Calculated properties

r2SCAN+rVV10 gives CuC₄N₂H₄Cl₂ (C2/m) a stiffness matrix element C46 of -3.0 GPa.